HSE06 predicts that SrSiAs$_2$ [I$\bar{4}$2d, tetragonal] has a volume of the unit cell (16 atoms) of 406.4 Å³.
PET-OMat-S+D3(BJ) (machine-learned potential) gives ordered W$_{0.25}$Mo$_{0.75}$S$_2$ [Imm2, orthorhombic] a volume of the unit cell (24 atoms) of 420.5 Å³.
HSE06 predicts that Ga2Al4O9 [C2/c] has a volume of the unit cell of 531.0 Å³ and a number of formula units Z of 4.
PBE gives ZrSiC$_2$ [P3m1, trigonal] a volume of the unit cell of 214.6 Å³ and a number of atoms in the cell of 16.
r2SCAN+rVV10 predicts that Cs$_2$PtI$_6$ [Fm$\bar{3}$m, cubic] has a volume of the unit cell (Z = 4) of 1454 Å³.
rVV10 predicts that Li2SnI6 [R-3] has a volume of the unit cell (hexagonal axes) of 925.3 Å³ and a number of atoms in the cell of 27.
r²SCAN predicts that ScRu$_2$ [Fd$\bar{3}$m, cubic] has a volume of the unit cell of 388.1 Å³ and a number of atoms in the cell of 24.
r²SCAN predicts that Ga [Fm$\bar{3}$m, cubic] has a volume of the unit cell (4 atoms) of 71.80 Å³.
r²SCAN predicts that Hf2Ge2TiO10 [R3m] has a volume of the unit cell (hexagonal axes) of 437.8 Å³ and a number of atoms in the cell of 45.
r²SCAN predicts that Sr2CeF8 [I-42m] has a volume of the unit cell of 370.9 Å³ and a number of formula units Z of 2.
r²SCAN gives Hf$_2$Au$_3$Cu [P4mm, tetragonal] a volume of the unit cell (Z = 1) of 105.4 Å³.
r²SCAN predicts that HfSn$_3$Se$_8$ [Pm$\bar{3}$m, cubic] has a volume of the unit cell (12 atoms) of 306.8 Å³ and a volume per atom of 25.57 Å³.
revTPSS gives W3Ni4Pt2 [Immm] a volume of the unit cell of 234.5 Å³ and a number of formula units Z of 2.
r2SCAN+SOC predicts that MgCuGa [P$\bar{6}$2m, hexagonal] has a volume of the unit cell (Z = 3) of 143.4 Å³ and a volume per atom of 15.93 Å³.
EAM (force field) predicts that L21 TiCu$_2$Al has a volume of the unit cell (Z = 4) of 232.1 Å³.
r²SCAN predicts that InGaPAs [Pm, monoclinic] has a volume of the unit cell of 193.1 Å³, a number of formula units Z of 2 and a volume per atom of 24.14 Å³.